Computed values

ordered Hf1.5Ti0.5N (Amm2, no. 38) / r2SCAN / EFG tensor eigenvalue V_zz for Ti: 4.73 ×10²¹ V/m² / asymmetry parameter η of the Ti EFG tensor: 0.69 / Ti quadrupolar coupling magnitude: 28.3 MHz / highest ν_NQR(Ti): 5.76 MHz
Zn2Pt2La (P4/mmm, no. 123) / HISS / V/N: 19.6 A^3/atom